Calculated properties

At the r2SCAN level, ZrNiH3 (Cmcm) shows an unsigned quadrupole coupling constant (QCC) of Ni of 8.06 MHz and a highest ν_NQR(Ni) of 4.04 MHz.
According to HSE06, GeC (P-6m2) has a calculated E_gap of 0.00 eV.